| compound | symmetry | method | reflectivity at 450 nm [%] | reflectivity at 550 nm [%] | reflectivity at 633 nm [%] | reflectivity at 650 nm [%] |
|---|---|---|---|---|---|---|
| Pd2PtTe6 | C2/m | r²SCAN+rVV10 | 57 | 55 | 56 | 56 |